DFT results

When hexagonal Mn3Re2Si (No. 194) is calculated with r²SCAN, with independent particles, the optical constant k of the film at 193 nm is 2.40, the film refractive index at 193 nm is 1.51 and the layer thickness d (OD = 3, λ = 193 nm) is 45 nm.
We ran r²SCAN with the gap of HSE06, with independent particles on rhombohedral Zn4Ca2BaON4 (No. 166) and found that its optical constant k of the film at 193 nm is 1.11 and its film refractive index at 193 nm is 2.39.